First-principles data

With HSE06, we obtain for S on N's site next to a vacancy of B in BN in F-43m (remark: S_N–v_B(0) has rearranged away from the named sites) a net spin moment (charge 0) of 0 μB.